{"compound": "MoSi2-type Al₂Fe", "space_group": "I4/mmm, No. 139", "system": "no spin", "method": "DFT (r2SCAN)", "ΔHf [eV per atom]": -0.3, "observed": "Al2Fe (P-1): formation enthalpy -18.9 kcal/mol, or -0.273 eV/atom (298 K)"}
{"compound": "zirconium tungstate", "space_group": "P3̄m1, No. 164", "system": "hole-type charge carriers", "method": "r²SCAN with spin–orbit coupling", "thermopower S with 1e+18 carriers/cm³ at 300 K [uV/K]": 787, "thermopower S with 1e+19 carriers/cm³ at 300 K [uV/K]": 588, "thermopower S with 1e+20 carriers/cm³ at 300 K [uV/K]": 390, "thermopower S with 1e+21 carriers/cm³ at 300 K [uV/K]": 196}
{"compound": "Bi₇O₁₈Ta₃", "space_group": "P1, No. 1", "method": "DFT (r2SCAN)", "remark": "signs depend on the cell's orientation", "piezoelectric stress constant (e11) [C m⁻²]": 0.13, "piezoelectric stress constant (e12) [C m⁻²]": -0.15, "piezoelectric stress constant (e13) [C m⁻²]": 0.53, "piezoelectric stress constant (e14) [C m⁻²]": -0.12, "piezoelectric stress constant (e15) [C m⁻²]": 0.55, "piezoelectric stress constant (e16) [C m⁻²]": 0.82}
{"compound": "L12 Tl₃Yb", "method": "DFT (r2SCAN)", "Yb 5d partial density of states at the Fermi level per eV per Yb atom": 0.57, "Yb 4f partial density of states at the Fermi level per eV per Yb atom": 0.67, "Tl 6s partial density of states at the Fermi level per eV per Tl atom": 0.071, "Tl 6p partial density of states at the Fermi level per eV per Tl atom": 0.36}
{"compound": "Li₁₀O₉Zn₄", "space_group": "P4₂/nmc, No. 137", "method": "DFT (r2SCAN)", "shear modulus G [GPa]": 62.2, "Young's modulus [GPa]": 156, "Poisson's ratio": 0.25, "calculated density [g/cm³]": 3.65, "B [GPa]": 106, "universal elastic anisotropy (AU)": 0.10}
{"compound": "TiSn(PO4)2", "space_group": "P21/m", "method": "r²SCAN shifted to the HSE06 gap", "index of refraction at 589 nm along a principal axis tilted 37° from a": 1.96, "principal index of refraction at λ = 589 nm with vibration direction 48° from c": 2.10, "refractive index along the b axis at 589 nm": 2.13}
{"compound": "BaPt2InGa", "space_group": "P4/nmm", "method": "DFT (r2SCAN)", "first-neighbor distance r(Pt–Ga) [Å]": 2.58, "first-neighbor distance r(Pt–In) [Å]": 2.79, "first-neighbor distance r(Ba–Pt) [Å]": 3.39}
{"compound": "Ge₂Na₂O₇Pb₂", "space_group": "P3̄, No. 147", "system": "(0001)-oriented surface", "method": "DFT (r2SCAN)", "surface energy per unit area [J m-2]": 0.3}
{"compound": "AlAs₂B", "space_group": "P4̄m2, No. 115", "system": "+1.5% biaxial strain in the (001) plane", "method": "DFT (r2SCAN)", "lowest zone-centre optic mode frequency (negative when imaginary) [cm⁻¹]": 86.91}
{"compound": "KSc₁₇Se₂₅", "space_group": "P1, No. 1", "method": "DFT (r2SCAN)", "shear modulus G [GPa]": 16, "Young's modulus [GPa]": 39}
{"compound": "Y4N2Te3", "space_group": "C2/m", "method": "r²SCAN+rVV10", "me* (DOS) [m₀]": 0.80, "Nc at 300 K [per cm³]": 1.8e+19, "energy separation to the next conduction band [eV]": 1.15, "hole effective mass mh* [m₀]": 0.32, "hole DOS effective mass [m₀]": 0.99, "valence band effective density of states Nv at 300 K [per cm³]": 2.5e+19}
{"compound": "Cd₄Se₃Te", "space_group": "R3m, No. 160", "system": "substitutional indium impurity at the cadmium site, site 3a at 0 0 0, in the growth that favours it most", "method": "r²SCAN+rVV10 with HSE06 band edges", "formation energy E_f of the defect with charge +1 for a Fermi level at the top of the valence band [eV]": -0.77, "formation energy E_f of the defect with charge 0 for a Fermi level at the top of the valence band [eV]": 0.13}
{"compound": "La6Se5", "space_group": "C2/m", "method": "r²SCAN+rVV10", "DOS at the Fermi level [per eV per atom]": 0.61}
{"compound": "Al₂BiKO₁₂Ti₂Y₂", "space_group": "P1, No. 1", "method": "MS2", "calculated density [g/cm³]": 5.81}
{"compound": "CsAgPS3", "space_group": "C2/m", "method": "r²SCAN with spin–orbit coupling", "energy separation of the spin-split valence bands [meV]": 0.00, "coefficient α of the SOC-induced valence-band spin splitting [eV Å]": 0.00, "spin-splitting energy ΔE (CB) [meV]": 0.00, "spin-splitting strength α in the conduction band [eV Å]": 0.00}
{"compound": "H₂LaPtSn", "space_group": "P6₃/mmc, No. 194", "method": "DFT (r2SCAN)", "interband ε2 at 0.5 eV": 25, "interband ε2 at 0.75 eV": 23, "interband ε2 at 1 eV": 24, "interband ε2 at 1.25 eV": 18, "interband ε2 at 1.5 eV": 7.1, "interband ε2 at 2 eV": 9.1}